formula & symmetry & case & theory & remark & result \\
\hline
H₂P₂ZrO₆ & P3̄, no. 147 & two-dimensional crystal, 2 layers & rVV10 & - & CBM effective mass 0.97 m₀ \\
BaAg₂GeSeS₃ & P1, no. 1 & - & r²SCAN+rVV10 & - & zz component of the Ba electric-field-gradient tensor in its principal axis system -3.34 ×10²¹ V/m²; Ba quadrupolar asymmetry parameter ηQ 0.37; magnitude of the Ba quadrupole coupling constant 19.1 MHz; highest zero-field quadrupole resonance frequency of the Ba nuclei 9.74 MHz; zz component of the Ge electric-field-gradient tensor in its principal axis system 1.54 ×10²¹ V/m²; Ge quadrupolar asymmetry parameter ηQ 0.75 \\
Y₂Rh₂Zn₃ & C2/m, no. 12 & - & DFT (r2SCAN) & - & interband ε2 at 0.5 eV 61; interband ε2 at 0.75 eV 51; interband ε2 at 1 eV 38; interband ε2 at 1.25 eV 33; interband ε2 at 1.5 eV 25; interband ε2 at 2 eV 15 \\
V3Si & I-42m & - & DFT (r2SCAN) & - & V 3d orbital occupancy per atom 4.0; barycentre of the filled part of the V 3d band referenced to the Fermi energy -1.59 eV; Si 3p orbital occupancy per atom 3.2; barycentre of the filled part of the Si 3p band referenced to the Fermi energy -3.44 eV \\
RbCr₃S₃ & P6₃/m, no. 176 & at 300 K & DFT (r2SCAN) & - & frequency at which the normalised accumulated lattice thermal conductivity reaches 50% 80 cm^-1; frequency at which the normalised accumulated lattice thermal conductivity reaches 90% 196 cm^-1 \\
La₄Cu₄O₄Se₃S & P4mm, no. 99 & - & DFT (r2SCAN) & signs depend on the cell's orientation & frequency-doubling coefficient d31 0.57 pm/V; frequency-doubling coefficient d33 0.52 pm/V \\
Ga₂SiSe & I4̄2d, no. 122 & nitrogen substitutional on selenium (NSe), in the growth that favours it most & r²SCAN with HSE06 band edges & - & midgap formation energy 2.48 eV \\
AgCoS₂ & R3̄m, no. 166 & - & hybrid DFT (HSE06) & - & calculated band gap Eg 1.3 eV \\
AuVS2 & P63/mmc & - & DFT (r2SCAN) & - & first moment of the normalized gold partial phonon density of states 77 cm^-1; first moment of the normalized vanadium partial phonon density of states 284 cm^-1; first moment of the normalized sulfur partial phonon density of states 329 cm^-1 \\
YZn₄In & Cmmm, no. 65 & - & DFT (PBEsol) & - & DOS near EF (about ±0.2 eV) 0.307 states/eV per atom \\
TaPt₂ & Fd3̄m, no. 227 & on the lattice of TaCo2 & DFT-LDA & - & DOS near EF (about ±0.2 eV) 0.698 states/eV per atom \\
Zr₆NiAl₂ & P6̄2m, no. 189 & (101̄0) surface plane, Zr termination above Al & DFT (r2SCAN) & - & mean in-plane tensile surface stress 2.0 N/m \\
LiRhSi₂O₆ & R3, no. 146 & - & DFT (r2SCAN) & - & volume per atom 8 Å³/atom \\
NaAgInF6 & P42nm & - & DFT (r2SCAN) & - & volume per atom 14 Å³/atom \\
In₂GeS₄ & C2/m, no. 12 & p-type conduction & HSE06 with spin–orbit coupling & - & Seebeck coefficient α for a doping density of 1e+18/cm³ at 600 K 627 uV/K; Seebeck coefficient α for a doping density of 1e+19/cm³ at 600 K 429 uV/K; Seebeck coefficient α for a doping density of 1e+20/cm³ at 600 K 237 uV/K; Seebeck coefficient α for a doping density of 1e+21/cm³ at 600 K 84 uV/K \\
Ti₃NbAl₈ & Cm, no. 8 & - & DFT (r2SCAN) & - & ΔHf -0.5 eV per atom \\